Computed values

Fe5RhPt2 in I4/mmm; DFT-r2SCAN (remark: another spin order may be lower); total magnetic moment 16.26 μB per formula unit
KAgCdS₂ in Cmme; HSEsol; total magnetic moment 0.00 μB/formula unit
Cs₄IrRhBr₁₀ in I4/mmm; BEEF-vdW (remark: another spin order may be lower); total magnetic moment 0.97 μB/formula unit
Tl₅Ni₂Cl₉ in C2/m; r2SCAN+U; net moment 0.00 μB/formula unit
CaCo₄O₅ in I-4; r2SCAN+U; magnetic moment 0.00 μB/formula unit
Ag₂CoO₂ in R-3m; r2SCAN+U+rVV10; magnetic moment per formula unit 0.00 μB
NaZn₂AlO₄ in I-4; DFT-HSE06; total magnetic moment 0.00 μB/formula unit
Sr2LaRuO6 in R-3; DFT-HSE06 (remark: not the ground state); magnetic moment 3.0 μB/formula unit